First-principles data

Compound, Symmetry, Theory, Result
Cs2KZrF6, R-3, r2SCAN, electron effective mass in the ab plane 1.5 m_0; electron effective mass m_e* along the c direction 2.1 m_0
NaPtF5, C2/c, r2SCAN, electron effective mass m_e* along the c direction 0.53 m_0